Calculated properties

1. FeSb2 (Pnnm): r²SCAN vib. entropy (50 K) 10.8 J/(mol K), vib. entropy (100 K) 36.0 J/(mol K), vib. entropy (200 K) 77.1 J/(mol K), vib. entropy (298 K) 104.7 J/(mol K), vib. entropy (600 K) 155.4 J/(mol K), vib. entropy (1000 K) 193.5 J/(mol K)
2. La4IrCu3 (Pmm2): r²SCAN distance to the convex hull 42 meV atom⁻¹, cohesive energy Ec 4.65 eV/atom, density of states at the Fermi energy 0.80 per eV per atom, unrenormalized Sommerfeld coefficient γ0 15.12 mJ/(mol K²), crystal density 7.84 g/cm³, E_form (SOC) -0.328 eV/atom